r2SCAN+rVV10 run on Ca2BrClF2 [P4mm, No. 99] finished: hull distance = 6 meV per atom, E_coh per atom = 4.96 eV/atom, density = 3.55 g/cm^3
r2SCAN+U run on NdCrO4 [I41/amd] (remark: 4f levels left out) finished: hull distance = 0.0 meV per atom, density = 5.02 g/cm^3, net magnetic moment excluding 4f moments = 0.00 μB per formula unit
r2SCAN run on KTP-type rubidium titanyl arsenate finished: hull distance = 0.0 meV per atom, E_coh per atom = 5.16 eV/atom, density = 4.00 g/cm^3 [expt.: density = 4.05 g/cm³ (single crystal)]
r2SCAN+rVV10 run on RbSrDyCl6 [P-31c] (remark: 4f levels left out) finished: hull distance = 53 meV per atom, density = 3.01 g/cm^3
r2SCAN run on BaGa2Si2O8 [C2/c, No. 15] finished: hull distance = 10 meV per atom, E_coh per atom = 5.84 eV/atom, density = 3.99 g/cm^3
r2SCAN+U+rVV10 run on CsCaTiBr6 [C2, No. 5] finished: hull distance = 55 meV per atom, density = 3.35 g/cm^3
r2SCAN+rVV10 run on Tl2NpI4Br2 [C2/m, No. 12] finished: hull distance = 31 meV per atom, E_coh per atom = 3.14 eV/atom, density = 6.21 g/cm^3, ΔEf with SOC = -1.046 eV/atom
r2SCAN run on orthorhombic manganese germanium nitride finished: hull distance = 7 meV per atom, E_coh per atom = 4.57 eV/atom, density = 5.46 g/cm^3 [expt.: density = 5.388 g/cm³ (MgGeN2 type, orthorhombic, calculated from unit cell)]
r2SCAN+rVV10 run on Ba4Np3S10 [I4/mmm, No. 139] finished: hull distance = 68 meV per atom, E_coh per atom = 5.33 eV/atom, density = 5.29 g/cm^3, ΔEf with SOC = -2.124 eV/atom
r2SCAN+U+rVV10 run on FeSnF6·6H2O [R-3, No. 148] finished: hull distance = 1 meV per atom, density = 2.48 g/cm^3, ΔEf with SOC = -1.587 eV/atom
r2SCAN run on double perovskite Ba2ScOsO6 finished: hull distance = 0.0 meV per atom, E_coh per atom = 6.12 eV/atom, density = 7.41 g/cm^3, ΔEf with SOC = -2.792 eV/atom
r2SCAN+rVV10 run on K2NaRuCl6 [C2/m, No. 12] finished: hull distance = 22 meV per atom, E_coh per atom = 3.44 eV/atom, density = 2.79 g/cm^3
r2SCAN+rVV10 run on C24H24N4O4Si [P-1, No. 2] finished: hull distance = 201 meV per atom, E_coh per atom = 5.07 eV/atom, density = 1.43 g/cm^3
r2SCAN+U run on BaMnMoO6 [P312, No. 149] finished: hull distance = 80 meV per atom, density = 4.93 g/cm^3
r2SCAN run on FeAsSe [P21, No. 4] finished: hull distance = 62 meV per atom, E_coh per atom = 3.58 eV/atom, density = 7.37 g/cm^3 [expt.: FeAsSe (arsenopyrite type, P21/c): density = 7.24 g/cm³ (298 K, X-ray density)]
r2SCAN+rVV10 run on CsTlTe2 [I4/mcm, No. 140] finished: hull distance = 11 meV per atom, E_coh per atom = 2.73 eV/atom, density = 6.24 g/cm^3, ΔEf with SOC = -0.697 eV/atom
r2SCAN+rVV10 run on Ba2PdIn [R3m, No. 160] finished: hull distance = 78 meV per atom, E_coh per atom = 3.39 eV/atom, density = 5.07 g/cm^3
r2SCAN+U+rVV10 run on CdCoBr4 [C2221, No. 20] finished: hull distance = 82 meV per atom, density = 4.46 g/cm^3
r2SCAN+rVV10 run on K3PuSb2Te6 [C2/m, No. 12] finished: hull distance = 4 meV per atom, E_coh per atom = 3.15 eV/atom, density = 5.32 g/cm^3
r2SCAN+rVV10 run on FrVS3 [P-1, No. 2] finished: hull distance = 13 meV per atom, density = 4.40 g/cm^3, ΔEf with SOC = -1.162 eV/atom
r2SCAN run on Te2SO4F6 [P212121] finished: hull distance = 0.0 meV per atom, E_coh per atom = 3.68 eV/atom, density = 3.89 g/cm^3, ΔEf with SOC = -1.812 eV/atom
r2SCAN run on KBa2PuO6 [P21/c, No. 14] finished: hull distance = 0.0 meV per atom, E_coh per atom = 5.28 eV/atom, density = 6.15 g/cm^3, ΔEf with SOC = -2.830 eV/atom
r2SCAN run on rubidium ozonide (RbO3) [P21/c, No. 14] finished: hull distance = 42 meV per atom, E_coh per atom = 2.98 eV/atom, density = 3.13 g/cm^3
r2SCAN run on KLaPdO3 [C2/m, No. 12] finished: hull distance = 0.0 meV per atom, E_coh per atom = 5.08 eV/atom, density = 5.74 g/cm^3